When ReCl5 in P21/c is calculated with r2SCAN+rVV10, the Re-5d N(E_F) per eV per Re atom is 1.43 and the Cl-3p N(E_F) per eV per Cl atom is 0.29.
We ran DFT-r2SCAN on YScMg2Ag4 in R-3m and found that its Y-4d N(E_F) per eV per Y atom is 1.34, its Sc-3d N(E_F) per eV per Sc atom is 1.62 and its Ag-4d N(E_F) per eV per Ag atom is 0.055.
When SrCu4Sb2 in R-3m is calculated with DFT-r2SCAN, the Sr-4d N(E_F) per eV per Sr atom is 0.55, the Cu-3d N(E_F) per eV per Cu atom is 0.077, the Sb-5s N(E_F) per eV per Sb atom is 0.011 and the Sb-5p N(E_F) per eV per Sb atom is 0.29.
We ran DFT-r2SCAN on Zr12AuAl3 in P4/mmm and found that its Zr-4d N(E_F) per eV per Zr atom is 0.93, its Au-5d N(E_F) per eV per Au atom is 0.13 and its Al-3p N(E_F) per eV per Al atom is 0.18.
When BaSrCa2Au in P4/mmm is calculated with DFT-r2SCAN, the Ba-5d N(E_F) per eV per Ba atom is 0.95, the Sr-4d N(E_F) per eV per Sr atom is 0.84, the Ca-3d N(E_F) per eV per Ca atom is 0.38 and the Au-5d N(E_F) per eV per Au atom is 0.028.
When ScHfPt4Al2 in P-6m2 is calculated with DFT-r2SCAN, the Sc-3d N(E_F) per eV per Sc atom is 0.69, the Hf-5d N(E_F) per eV per Hf atom is 0.71, the Pt-5d N(E_F) per eV per Pt atom is 0.18 and the Al-3p N(E_F) per eV per Al atom is 0.74.
We ran DFT-r2SCAN on PrPt2 in Fd-3m and found that its Pr-5d N(E_F) per eV per Pr atom is 0.28 and its Pt-5d N(E_F) per eV per Pt atom is 0.15.
When MnZn13 in C2/m is calculated with DFT-r2SCAN, the Mn-3d N(E_F) per eV per Mn atom is 0.82 and the Zn-3d N(E_F) per eV per Zn atom is 0.006.